Calculated properties

With GGA-PBEsol, we obtain for CeRe2SiC (space group Cmcm) a mean strength of the 4f shell's mixing over the 3 eV below the Fermi level of 132 meV.
Calculations on Ce2AlB9 (space group Cmmm) with GGA-PBEsol yield a mean strength of the 4f shell's mixing over the 3 eV below the Fermi level of 89 meV.